CsGeF3 in R3m, #160 | a calculation of effective masses (r2SCAN on HSE06's structure, without spin-orbit coupling) | effective hole mass mh* along the direction of smallest mass: 1.06 m0 | effective hole mass mh* along the direction of largest mass: 1.33 m0 | separation ΔE between the top valence band and the next lower band at the hole band edge: 3.00 eV | smallest splitting between the lowest and next conduction bands near the conduction band minimum: 0.00 eV | smallest energy separation to the next band among states near the valence band maximum: 3.00 eV | larger of the average electron and hole effective masses in r2SCAN: 1.23 m0
LiLuO2 in I41/amd | a calculation of effective masses (r2SCAN on HSE06's structure, without spin-orbit coupling) | effective hole mass mh* along the direction of smallest mass: 0.83 m0 | effective hole mass mh* along the direction of largest mass: 11.49 m0 | separation ΔE between the top valence band and the next lower band at the hole band edge: 0.00 eV | smallest splitting between the lowest and next conduction bands near the conduction band minimum: 0.62 eV | smallest energy separation to the next band among states near the valence band maximum: 0.00 eV
SnSe in Pnma | a calculation of effective masses (r2SCAN on HSE06+D3's structure, without spin-orbit coupling) | effective hole mass mh* along the direction of smallest mass: 0.09 m0 | effective hole mass mh* along the direction of largest mass: 0.80 m0 | hole DOS mass: 0.37 m0 | separation ΔE between the top valence band and the next lower band at the hole band edge: 0.46 eV | smallest energy separation to the next band among states near the valence band maximum: 0.11 eV [measured: hole mass = 0.15 m_e (orthorhombic, distorted NaCl)]
Cu2HgZrSe4 in I-42m | r2SCAN | effective hole mass mh* along the direction of smallest mass: 1.49 m0 | effective hole mass mh* along the direction of largest mass: 2.24 m0 | hole DOS mass: 3.23 m0 | separation ΔE between the top valence band and the next lower band at the hole band edge: 0.00 eV | smallest energy separation to the next band among states near the valence band maximum: 0.00 eV | depth of the highest opposite-spin valence state below the valence band maximum: 0.00 eV
CuGaSi2As4 in P-42c, #112 | a calculation of effective masses (r2SCAN on HSE06's structure, without spin-orbit coupling) | effective hole mass mh* along the direction of smallest mass: 0.26 m0 | effective hole mass mh* along the direction of largest mass: 0.37 m0 | separation ΔE between the top valence band and the next lower band at the hole band edge: 0.12 eV | smallest splitting between the lowest and next conduction bands near the conduction band minimum: 0.58 eV | smallest energy separation to the next band among states near the valence band maximum: 0.05 eV | energy separation between the CBM and the opposite-spin conduction band edge: 0.00 eV
BaSr4CaO6 in P3m1, #156 | a calculation of effective masses (r2SCAN on HSE06's structure, without spin-orbit coupling) | effective hole mass mh* along the direction of smallest mass: 2.25 m0 | effective hole mass mh* along the direction of largest mass: 3.13 m0 | separation ΔE between the top valence band and the next lower band at the hole band edge: 0.04 eV | smallest splitting between the lowest and next conduction bands near the conduction band minimum: 0.77 eV | smallest energy separation to the next band among states near the valence band maximum: 0.00 eV
NbS2Br2 in C2/m, #12 | a calculation of effective masses (r2SCAN on HSE06+D3's structure, without spin-orbit coupling) | effective hole mass mh* along the direction of smallest mass: 1.17 m0 | effective hole mass mh* along the direction of largest mass: 9.18 m0 | separation ΔE between the top valence band and the next lower band at the hole band edge: 1.08 eV | smallest splitting between the lowest and next conduction bands near the conduction band minimum: 0.57 eV | smallest energy separation to the next band among states near the valence band maximum: 0.76 eV
Mg2NiH4 in P-421c, #114 | r2SCAN | effective hole mass mh* along the direction of smallest mass: 0.53 m0 | effective hole mass mh* along the direction of largest mass: 1.61 m0 | hole DOS mass: 1.22 m0 | separation ΔE between the top valence band and the next lower band at the hole band edge: 1.23 eV | smallest energy separation to the next band among states near the valence band maximum: 1.13 eV | depth of the highest opposite-spin valence state below the valence band maximum: 0.00 eV
stannite Cu2ZnGeS4 in I-42m | a calculation of effective masses (r2SCAN on HSE06's structure, without spin-orbit coupling) | effective hole mass mh* along the direction of smallest mass: 0.85 m0 | effective hole mass mh* along the direction of largest mass: 0.89 m0 | separation ΔE between the top valence band and the next lower band at the hole band edge: 0.00 eV | smallest splitting between the lowest and next conduction bands near the conduction band minimum: 1.32 eV | smallest energy separation to the next band among states near the valence band maximum: 0.00 eV | larger of the average electron and hole effective masses in r2SCAN: 0.86 m0
Ac2ZnO4 in I4/mmm, #139 | a calculation of effective masses (r2SCAN on HSE06's structure, without spin-orbit coupling) | effective hole mass mh* along the direction of smallest mass: 0.48 m0 | separation ΔE between the top valence band and the next lower band at the hole band edge: 2.01 eV | smallest splitting between the lowest and next conduction bands near the conduction band minimum: 1.44 eV | smallest energy separation to the next band among states near the valence band maximum: 1.56 eV
BaNbO2N in Ima2 | a calculation of effective masses (r2SCAN on HSE06's structure, without spin-orbit coupling) | effective hole mass mh* along the direction of smallest mass: 0.15 m0 | effective hole mass mh* along the direction of largest mass: 3.86 m0 | separation ΔE between the top valence band and the next lower band at the hole band edge: 1.01 eV | smallest splitting between the lowest and next conduction bands near the conduction band minimum: 0.24 eV | smallest energy separation to the next band among states near the valence band maximum: 0.92 eV | larger of the average electron and hole effective masses in r2SCAN: 0.36 m0
ordered MoTe0.5S1.5 in P3m1, #156 | r2SCAN+D4 | effective hole mass mh* along the direction of smallest mass: 0.86 m0 | effective hole mass mh* along the direction of largest mass: 13.37 m0 | separation ΔE between the top valence band and the next lower band at the hole band edge: 0.99 eV | average in-plane hole effective mass: 0.86 m0